Simulation summary

- zinc-blende CdSe(100) surface: r2SCAN+rVV10 γ_surf 0.6 J/m^2